We ran r²SCAN+rVV10 on Cu2HgGeSeS3 [Cm] and found that its formation energy per atom is -0.36 eV atom⁻¹.